UFe2Al10 in Cmcm by r2SCAN → atomic volume 15.3 A^3/atom
glassy 84.4ZnO–15.6In$_2$O$_3$ (mol%) by r2SCAN+rVV10 (remark: a learned potential made the glass) → material density 5.884 g/cc, modulus of elasticity 89.2 GPa, mean number of nearest neighbours around a cation 4.45, mean bond length ⟨d⟩ 2.034 Å, E$_{form}$ -1.59 eV/atom
Mn$_2$CoO$_6$ in C2/m, No. 12 by r2SCAN+U+rVV10 → hole effective mass m$_h$* at 5° from the (001) normal 2.5 m0, hole band mass in a direction inclined at 5° to [100] 2.9 m0, hole effective mass along b 3.4 m0
In$_3$La$_5$Sr in P$\bar{6}$2m, No. 189 by r2SCAN → bulk modulus B$_0$ 39 GPa
Ni4Ag2Si7 in C2/m by r2SCAN → density of states at the Fermi level 0.15 per eV per atom
Cu$_4$CaSr$_2$O$_8$ in Cmmm, No. 65 by r2SCAN → mean atoms-in-molecules (AIM) charge on Sr 1.62 e, mean atoms-in-molecules (AIM) charge on Ca 1.58 e, mean atoms-in-molecules (AIM) charge on Cu 1.16 e, mean atoms-in-molecules (AIM) charge on O -1.18 e
Sr6Si2O in P21/c by r2SCAN shifted to the HSE06 gap → calculated absorption edge offset above E$_g$ 0.23 eV, direct absorption onset at α = 10 μm⁻¹ 1.10 eV, optical absorption coefficient for vertical transitions at a wavelength of 589 nm 47 per μm, ideal solar conversion efficiency of a 0.5 micron thick PV cell without phonon-assisted absorption 15.9 %
SiO$_2$(101) [P4$_1$2$_1$2]/CdP$_2$(100) [Pna2$_1$] interface by r2SCAN+rVV10 → shortest interatomic distance across the interface 1.66 Å